Calculated properties

[r²SCAN with HSE06 band edges] Sr₂CoTaO₆ in Fm3̄m, O vacancy (remark: further charges may be stable): transition level above valence band (+2/+1) = 1.87 eV, transition level below conduction band (+2/+1) = 2.11 eV, transition level above valence band (+1/0) = 3.08 eV, transition level below conduction band (+1/0) = 0.90 eV
[r2SCAN] Y₂RhAuC in P4/mmm: mean interband ε2 from 800 to 2500 nm = 20